Calculated properties

Within OFR2, RhAl6Ge2 [P-62m] is found to have a DOS within ~0.2 eV of EF of 0.190 states/eV per atom.
VHf₃Te₈ [R-3m] was studied in r2SCAN with spin–orbit coupling, where its spin part of the magnetisation equals 0.05 T.